DFT results

Ti6In2P (P-62m, no. 189) | r²SCAN | cell volume (9 atoms): 158.3 Å³ | volume per atom: 17.59 Å³
ScCdAlO4 (R3m, no. 160) | DFT-LDA | unit-cell volume (hexagonal axes): 239.4 Å³ | number of atoms in the cell: 21
InSnBi (F-43m, no. 216) | r2SCAN+rVV10 | cell volume V: 395.4 Å³ | number of formula units Z: 4
rhombohedral lanthanum aluminate (R-3c, no. 167) | PBE+D3(BJ) | cell volume V (hexagonal axes, Z = 6): 328.8 Å³
Cs2LiCl3 (Pnma, no. 62) | PBE0 | conventional cell volume: 817.0 Å³ | number of formula units Z: 4
Sr3V2Se7 (I4/mmm, no. 139) | r²SCAN | volume of the unit cell (24 atoms): 614.8 Å³
Pr2MgGe2 (P4/mbm, no. 127) | r²SCAN | unit cell volume (10 atoms): 250.5 Å³
NbFeSi (Pnma) | r²SCAN | conventional cell volume: 166.4 Å³ | number of atoms in the cell: 12
AgC2SeSO6F6 (P1, no. 1) | HSE06+D3(BJ) | cell volume V: 248.1 Å³ | number of atoms in the cell: 17
Mg2CrTaO6 (P21/m, no. 11) | r2SCAN+U | unit cell volume: 204.0 Å³ | number of atoms in the cell: 20 | volume per atom: 10.20 Å³
TlAuSe3 (C2/c, no. 15) | vdW-DF3-opt2 | cell volume (20 atoms): 536.4 Å³
C4H5BrClN3 (P-1, no. 2) | r2SCAN+rVV10 | volume of the unit cell: 325.8 Å³ | number of atoms in the cell: 28 | volume per atom: 11.63 Å³
cubic tantalum nitride | r²SCAN | unit cell volume (8 atoms): 85.44 Å³
K2CuNbS4 (Fddd, no. 70) | rev-vdW-DF2 | cell volume (64 atoms): 1647 Å³
sodium aurate (C2/m, no. 12) | GGA-PBE | unit cell volume: 113.5 Å³ | number of atoms in the cell: 8
KLi3Mg4V4Si16O48 (P-1, no. 2) | r²SCAN | unit cell volume: 942.4 Å³ | number of formula units Z: 1
K4CaNp3O12 (Im-3m) | r2SCAN+U | cell volume V: 622.4 Å³ | number of atoms in the cell: 40
Sc2Ti2N3 (C2/m) | r²SCAN | unit-cell volume: 166.6 Å³ | number of atoms in the cell: 14
CsGaOTe (Pmm2) | MACE-MPA-0 (machine-learned potential) | conventional cell volume (Z = 1): 122.9 Å³ | volume per atom: 30.72 Å³
CdSiO3 (R-3c) | MACE-MPA-0 (machine-learned potential) | unit-cell volume (hexagonal axes): 285.4 Å³ | number of formula units Z: 6 | volume per atom: 9.514 Å³
Pb2Se3S (Pm, no. 6) | GGA-PBEsol | volume of the conventional unit cell (6 atoms): 174.1 Å³
Ta4CN (P-3m1, no. 164) | r²SCAN | cell volume: 81.44 Å³ | number of formula units Z: 1
Ba2Pd6CuSb (C2/m, no. 12) | r²SCAN | volume of the conventional unit cell: 449.6 Å³ | number of atoms in the cell: 20 | volume per atom: 22.48 Å³
TiV2RuN4 (P-3m1, no. 164) | SevenNet-0 (machine-learned potential) | volume of the unit cell: 75.64 Å³ | number of atoms in the cell: 8